First-principles data

When Ba2ZnO2Te [P4/mmm] is calculated with r²SCAN, the total magnetization is 0.00 μB per formula unit. We ran r²SCAN on Li13Cu4MgAl15Se7S25 [P1] and found that its total magnetization is 0.00 μB per formula unit. We ran r²SCAN on rhombohedral Ag6MnNi6O14 [R-3, no. 148] (remark: another spin order may be lower) and found that its total magnetization is 9.02 μB per formula unit. We ran GGA-PBEsol on hexagonal OV [P-62m, no. 189] (remark: other calculations of this phase find no net moment) and found that its total magnetization is 0.61 μB per formula unit. When monoclinic Pt2Se8SnV [P2/m, no. 10] is calculated with PBEsol+SOC (remark: another spin order may be lower), the total magnetization is 1.25 μB per formula unit. We ran r2SCAN+U on Rb6ZnCoO5 [Cm] and found that its total magnetization is 3.00 μB per formula unit. When Hf2Zr2C3 [C2/c] is calculated with r²SCAN, the total magnetization is 0.00 μB per formula unit. When orthorhombic AsNiV [Pnma, no. 62] is calculated with r²SCAN, the total magnetization is 0.00 μB per formula unit.